First-principles data

MoTaS4 (space group P-6m2) was studied in r2SCAN+rVV10, where its unit-cell volume equals 113.1 Å³ and its number of atoms in the cell equals 6.

orthorhombic BeCu<sub>2</sub>Se<sub>4</sub>Si (space group Amm2) was studied in PET-OMAD-S (machine-learned potential), where its unit-cell volume equals 310.1 Å³, its number of formula units Z equals 2 and its volume per atom equals 19.38 Å³.

tetragonal Pb<sub>2</sub>Pd (space group I4/mcm) was studied in PET-OMAD-S (machine-learned potential), where its unit-cell volume equals 275.4 Å³ and its number of formula units Z equals 4.

Within optPBE-vdW, CrB-type SiY is found to have a unit-cell volume of 174.9 Å³ and a number of atoms in the cell of 8.